Calculated properties

PSiW2 [P4mm] by HSEsol => volume of the conventional unit cell 54.25 Å³, number of formula units Z 1, volume per atom 13.56 Å³
AlNi4 [I4/m] by PBEsol => volume of the unit cell (Z = 2) 108.5 Å³
GaIrRuV [F-43m] by LDA => conventional cell volume 210.2 Å³, number of formula units Z 4
Ba2O6SnTi [P4/mmm] by PBE => volume of the unit cell (Z = 1) 138.0 Å³
SiZr5 [R32] by rMS-RPBEl => conventional cell volume (hexagonal axes) 385.7 Å³, number of atoms in the cell 18
CaZn2AlSi [Imm2] by r²SCAN => conventional cell volume (Z = 2) 182.3 Å³
Zr3In2Ga3 [P-6m2] by LDA => conventional cell volume 156.2 Å³, number of atoms in the cell 8
BiNa4S8Y3 [R-3m] by r²SCAN => unit cell volume (hexagonal axes, 48 atoms) 1104 Å³
Co3Fe [Pmmn] by PBEsol => unit cell volume 84.71 Å³, number of atoms in the cell 8
Bi2MoTe2 [Pmm2] by r2SCAN+rVV10 => unit-cell volume (Z = 2) 294.0 Å³
MoSeTe [P21/m] by PBE+D3(BJ) => volume of the conventional unit cell 268.0 Å³, number of formula units Z 4, volume per atom 22.34 Å³
Al3CuPt4 [P4/mmm] by PBEsol => volume of the unit cell 112.1 Å³, number of atoms in the cell 8, volume per atom 14.01 Å³
aluminum antimonide [Cmcm] by r2SCAN+D3(BJ)+SOC => unit-cell volume (Z = 4) 192.3 Å³
KUSi2O7 [P4/mbm] by r2SCAN+U => cell volume 700.9 Å³, number of formula units Z 4, volume per atom 15.93 Å³
CoFeZn [P6_3/mmc] by PBEsol => unit cell volume 68.84 Å³, number of formula units Z 2, volume per atom 11.47 Å³
AlLa2O6Ru [Fm-3m] by SevenNet-0 (machine-learned potential) => conventional cell volume (40 atoms) 476.1 Å³, volume per atom 11.90 Å³
Be2BiLi2P [P4mm] by r²SCAN => cell volume (Z = 1) 96.37 Å³
SbZn2 [P6_3/mmc] by r²SCAN => unit cell volume (6 atoms) 121.6 Å³, volume per atom 20.26 Å³
AsGa2In2P3 [Cmm2] by r²SCAN => cell volume V 376.4 Å³, number of formula units Z 2
alpha-nickel(II) sulfide [P6_3/mmc] by rSCAN => cell volume (4 atoms) 52.35 Å³
Ag5IrMg6 [Immm] by r²SCAN => unit cell volume 417.4 Å³, number of formula units Z 2, volume per atom 17.39 Å³
Li4NiO7Si2 [Cc] by r2SCAN+U => unit cell volume 560.0 Å³, number of formula units Z 4
Sc2SeTe [P4/mmm] by HSE12 => volume of the unit cell 90.54 Å³, number of formula units Z 1
Li6Mg5In4Cl20 [I4/mmm] by r2SCAN+rVV10 => unit-cell volume (Z = 2) 1558 Å³